Crystal; Symmetry; Theory; Result
NbTiGe; I4/mmm; MACE-MPA-0 (machine-learned potential); volume of the conventional unit cell (12 atoms) 196.8 Å³
BaCuSn3; I4mm; optB88-vdW; "unit cell volume 279.6 Å³; number of atoms in the cell 10"
Cu2PbSnS5; P3m1; DFT-LDA; unit-cell volume (Z = 1) 163.0 Å³
tetragonal neodymium antimonide; I4/mmm; SevenNet-l3i5 (machine-learned potential); unit cell volume (4 atoms) 131.2 Å³
tetragonal Ba2Sr2Cu; P4/mmm; GGA-PBEsol; conventional cell volume (5 atoms) 234.3 Å³
tetragonal Cr3CN2; P4/mmm; r²SCAN; unit cell volume (Z = 1) 58.50 Å³
tetragonal ZrMo2Ga4; I4/mmm; PET-OMat-S (machine-learned potential); "volume of the unit cell 229.8 Å³; number of formula units Z 2; volume per atom 16.41 Å³"
CaSc3Pd4; R-3m; r²SCAN; "unit cell volume (hexagonal axes) 451.0 Å³; number of atoms in the cell 24"
α′-Ag3In; Pm-3m; DFT-LDA; volume of the conventional unit cell (Z = 1) 69.46 Å³
monoclinic Y2CoMnO6; Cm; HSE; conventional cell volume (Z = 6) 749.4 Å³
rhombohedral CaNiCr3O8; R-3m; PBE+U; "cell volume V (hexagonal axes) 505.8 Å³; number of atoms in the cell 39"
monoclinic CaMn2Al2O7; C2/c; PBE+U; "cell volume V 664.3 Å³; number of formula units Z 4; volume per atom 13.84 Å³"
hexagonal Y3InN2; P6_3/mmc; r2SCAN+rVV10; unit-cell volume (12 atoms) 225.2 Å³
O3-NaVS2; -; r²SCAN; "unit cell volume (hexagonal axes, 12 atoms) 215.8 Å³; volume per atom 17.98 Å³"
tetragonal LiBiNi30O32; P4/mmm; r2SCAN+U; "volume of the conventional unit cell 599.0 Å³; number of atoms in the cell 64"
tetragonal Ba2TiSnO6; P4/mmm; GGA-PBE; "cell volume V 138.2 Å³; number of formula units Z 1; volume per atom 13.82 Å³"
tetragonal RuRh2CoAl4; P4mm; GGA-PBEsol; "volume of the unit cell 101.6 Å³; number of formula units Z 1"
orthorhombic lead aluminate; Ama2; r²SCAN; "unit cell volume (Z = 4) 398.2 Å³; volume per atom 14.22 Å³"
CaTiF6; Fm-3m; GGA-PBEsol; "volume of the conventional unit cell (Z = 4) 556.7 Å³; volume per atom 17.40 Å³"
orthorhombic copper dialuminide; Cmcm; HSE12s; volume of the unit cell (Z = 4) 177.5 Å³
HfNbAsP; P-6m2; GGA-PBEsol; "cell volume 139.8 Å³; number of atoms in the cell 8"
cubic scandium dodecaboride; -; PET-OMat-S (machine-learned potential); "conventional cell volume 406.1 Å³; number of atoms in the cell 52"
tetragonal ZnPoO3; P4mm; r2SCAN+D4; cell volume (5 atoms) 65.00 Å³
CuAgHgGeSe3Te; P1; GGA-PBEsol; unit-cell volume (Z = 1) 203.7 Å³